Calculated properties

| formula | symmetry | system | method | remark | result | observed |
|---|---|---|---|---|---|---|
| monoclinic Cs2Ca3Cl8 | No. 12 | - | r2SCAN+rVV10 | - | energy above hull 57 meV/atom; cohesive energy 4.10 eV/atom; density 2.45 g/cm³ | - |
| trigonal YbAl2Si2 | No. 164 | - | r2SCAN | - | colour CIELAB (L*) 70; colour CIELAB (a*) 3; colour CIELAB (b*) -7; colour CIELAB (C*) 8 | - |
| Janus SnSeS | P3m1 | at 300 K | r2SCAN+rVV10 | - | lattice thermal conductivity 8.6 W/(m K); isotopically pure lattice thermal conductivity 8.7 W/(m K); lattice thermal conductivity in 100 nm grains 4.9 W/(m K); lattice thermal diffusivity 5.5 mm²/s; isochoric heat capacity 1.57 MJ/(m³ K); heat capacity weighted anharmonic linewidth percent of frequency 2.1 | - |
| rhombohedral ordered Hg0.5Zn0.5Te | No. 160 | - | r2SCAN+rVV10 | - | electrons per atom (filled shells, Hg 5d) 10; band centre from the valence band top (filled shells, Hg 5d) -7.10 eV; electrons per atom (filled shells, Zn 3d) 10; band centre from the valence band top (filled shells, Zn 3d) -7.29 eV; electrons per atom (filled shells, Te 5s) 1.9; band centre from the valence band top (filled shells, Te 5s) -11.45 eV | - |
| monoclinic Y2TiVO6 | No. 14 | - | r2SCAN+U | - | elastic constant (C46) -2.3 GPa | - |
| orthorhombic Rb2PdTeSe | No. 44 | - | HSE06 | - | computed smallest direct gap 2.197 eV | - |
| tetragonal CoIrAgAl3 | No. 139 | - | PET-OMat-S (machine-learned potential) | - | elastic constant C44 65.95 GPa; Poisson's ratio (Hill average) 0.320; longitudinal speed of sound in a polycrystal 5.012 km/s; transverse speed of sound in a polycrystal 2.578 km/s; elastic Debye temperature 355.6 K | - |
| hexagonal gallium(II) sulfide (GaS) | No. 187 | - | r2SCAN and r2SCAN+rVV10 | signs depend on the cell's orientation | Pockels coefficient (r22) 1.88 pm/V | - |
| triclinic Na2Co(SeO4)2 | No. 2 | - | r2SCAN+U | - | energy above hull 25 meV/atom; density 3.64 g/cm³ | - |
| inverse spinel magnesium gallate | No. 74 | - | r2SCAN | - | computed smallest direct gap 3.445 eV | - |
| CaFe2O4-type strontium yttrium oxide | - | - | harmonic phonons in HSE06 (as a correction to r2SCAN's) | - | root-mean-square displacement of O along one axis at 298 K by HSE06 0.082 Å; mean frequency of O's phonons by HSE06 370 cm⁻¹ | - |
| triclinic CdAl2SeTe3 | No. 1 | -1.5% strain applied along the [010] axis | EV93 | - | computed band gap 2.2 eV | - |
| monoclinic Rh3Ni7 | No. 12 | -2% isotropic strain within the (100) plane | PBEsol | doubtful | net moment 0.5 μB/atom | - |
| orthorhombic calcium orthostannate (Ca2SnO4) | No. 55 | N_{O}, 4g site at (0.23, 0.05, 0) | HSE06 | - | emission width at 300 K (hole capture at charge -1) 0.66 eV | - |
| Ca3Al3NbSi2O14 | P321 | Li on Ca's site | r2SCAN with HSE06 band edges | - | zero phonon line (electron capture at charge 0) 3.76 eV; relaxation energy (electron capture at charge 0) 1.40 eV; mean phonon energy (electron capture at charge 0) 77 meV; lower bound on the Huang Rhys factor (electron capture at charge 0) 18.2; classical barrier to nonradiative capture (electron capture at charge 0) 0.99 eV; emission peak if radiative (electron capture at charge 0) 2.36 eV | - |
| alpha′-gallium sesquisulfide | No. 9 | - | r2SCAN | - | strongest Raman line 230 cm-1; strongest Raman line percent of area 46; strongest Raman line efficiency 1300 ×10⁻⁹ per cm per sr; total Raman efficiency 2700 ×10⁻⁹ per cm per sr; mean electronic permittivity 5.57 | Ga2S3 (γ, F-43m): electronic permittivity = 5.8 (298 K, infrared reflectivity) |
| hexagonal FeNiGe | No. 189 | - | AM05 | - | density of states within about 0.4 eV of the Fermi level 0.916 states/eV per atom; spin polarisation near the Fermi level -66.99 %; largest spin moment on one atom 2.236 μB | - |
| tetragonal Li2ScHfPd2In2 | No. 115 | - | r2SCAN | - | interband ε2 (3 eV) 15; interband ε2 (5 eV) 11 | - |
| Ta2Nb5Mo4 | C2/m | - | r2SCAN | - | elastic constant (C44) 32.9 GPa; elastic constant (C55) 54.7 GPa; elastic constant (C66) 48.9 GPa; elastic constant (C15) -8.8 GPa; elastic constant (C25) -1.0 GPa; elastic constant (C35) 26.2 GPa | - |
| triclinic calcium magnesium pyrophosphate (CaMgP2O7) | No. 2 | n-type conduction | r2SCAN with spin–orbit coupling | - | Seebeck coefficient at 600 K (doping 1e+18 per cm³) -495 μV/K; Seebeck coefficient at 600 K (doping 1e+19 per cm³) -299 μV/K; Seebeck coefficient at 600 K (doping 1e+20 per cm³) -125 μV/K | - |
| P | P42/mnm | - | sX-LDA | - | computed band gap 0.0 eV | P (A17, Cmce): band gap = 0.3 eV |
| Rb4OCl2 | I-42d | - | r2SCAN+rVV10 | - | density 3.52 g/cm³; energy above competing phases 37 meV/atom; cohesive energy 3.01 eV/atom | - |
| monoclinic Ag2CuP4O12 | No. 15 | - | r2SCAN | - | nearest neighbours (P–O) 1.48 Å; nearest neighbours (Cu–O) 1.94 Å; nearest neighbours (Ag–O) 2.30 Å | - |
| tetragonal Mg5Pt4Zn4 | No. 87 | - | r2SCAN | - | shear modulus 27.7 GPa; Young's modulus 75.9 GPa; Poisson ratio 0.37; density 8.86 g/cm³; hydrostatic bulk modulus 98.4 GPa; universal anisotropy index 0.68 | - |
| CdPtCl6 | P-31c | at 300 K | r2SCAN+rVV10 | - | median speed (heat carriers along the worst direction) 1.0 km/s; median lifetime (heat carriers along the worst direction) 17 ps | - |
| orthorhombic V15Au | No. 47 | - | r2SCAN | - | computed band gap with spin-orbit coupling 0.00 eV | - |
| YRhSe | F-43m | - | PBEsol | - | energy of formation -1.1 eV/atom | - |
| Mg2HfO4 | C2/m | F on O's site, site 4i at 0.16 0 0.32 | r2SCAN with HSE06 band edges | further charges may be stable | zero phonon line (hole capture at charge 0) 4.85 eV; relaxation energy (hole capture at charge 0) 1.17 eV; mean phonon energy (hole capture at charge 0) 66 meV; lower bound on the Huang Rhys factor (hole capture at charge 0) 17.8; classical barrier to nonradiative capture (hole capture at charge 0) 2.90 eV; emission peak if radiative (hole capture at charge 0) 3.68 eV | - |
| YCuAl | P-62m | - | r2SCAN | - | mean energy of a set of vacancies 1.56 eV | - |
| stannite-type Cu2MnGeSe4 | - | - | PET-OMat-S (machine-learned potential) | - | lowest optical phonon at the zone centre (negative if imaginary) 58.74 cm⁻¹ | - |
| orthorhombic Rh16W7O44(ClO4) | No. 69 | - | r2SCAN | the magnetic order is undecided | net moment 0.0 μB/atom | - |
| trigonal TlPmMgBr6 | No. 163 | - | r2SCAN+rVV10 | - | mean electron mass 1.20 m_e | - |